Compound; Symmetry; Theory; Remark; Result
L12 Pt3In; Pm-3m; SCAN; -; "volume of the unit cell 62.69 Å³; number of formula units Z 1; volume per atom 15.67 Å³"
ScCo2TaO6; R3; HSE12s; doubtful: the cells may be in different spin or electronic states, so their differences needn't come from the stated change; "unit cell volume (hexagonal axes) 313.8 Å³; number of formula units Z 3"
WMnFeGa; P4_222; r2SCAN; -; "unit cell volume (Z = 4) 200.1 Å³; volume per atom 12.51 Å³"
MoMnNi2; I4/mmm; PBEsol; -; "unit-cell volume 93.35 Å³; number of atoms in the cell 8"
Cd5BeS3Te3; Cm; r2SCAN; -; "volume of the unit cell 665.0 Å³; number of atoms in the cell 24"
VMnCoNi; Pmmm; r2SCAN; doubtful: it relaxed to a cell whose proportions differ from the given one's by over 8%; "cell volume 47.31 Å³; number of atoms in the cell 4; volume per atom 11.83 Å³"
Ba(OCN)I; Pnma; r2SCAN; -; "cell volume 477.0 Å³; number of formula units Z 4"
Lu4Pd3; I-43d; r2SCAN; -; cell volume (Z = 4) 622.7 Å³
BiIn3Te2; P-3m1; r2SCAN+rVV10; -; "unit cell volume (Z = 1) 178.4 Å³; volume per atom 29.73 Å³"
In3SbTe2; P-3m1; r2SCAN; -; unit cell volume (6 atoms) 176.1 Å³
NiAs-type MnSb; P63/mmc; PBE; -; "unit-cell volume 81.12 Å³; number of atoms in the cell 4; volume per atom 20.28 Å³"
NdZn3As3; Ama2; r2SCAN; -; "conventional cell volume 612.9 Å³; number of formula units Z 4; volume per atom 21.89 Å³"
In31VN32; Pm-3m; r2SCAN; -; cell volume V (Z = 1) 801.9 Å³
Nb2CO; P-6m2; PBE; -; "volume of the conventional unit cell 45.48 Å³; number of formula units Z 1"
TbIr2Si2; I4/mmm; PET-OMat-S (machine-learned potential); -; cell volume (10 atoms) 166.6 Å³
TaNbHfN3; Amm2; SevenNet-0 (machine-learned potential); -; "unit-cell volume 136.2 Å³; number of formula units Z 2"